{"formula": "triclinic Nb2PdTi6", "sg": "P-1", "xc": "DFT (r2SCAN)", "Ti 3d partial density of states at the Fermi level per eV per Ti atom": 1.24, "Nb 4d partial density of states at the Fermi level per eV per Nb atom": 0.87, "Pd 4d partial density of states at the Fermi level per eV per Pd atom": 0.20}
{"formula": "ScIrPtZn", "sg": "F-43m", "xc": "DFT (r2SCAN)", "N(EF) [per eV per atom]": 0.25}
{"formula": "orthorhombic SSc7", "sg": "Cmcm", "xc": "DFT (r2SCAN)", "calculated band gap [eV]": 0.00}
{"formula": "MgHgTe2", "sg": "I-42d", "xc": "r2SCAN+rVV10", "E_form [eV per atom]": -0.58}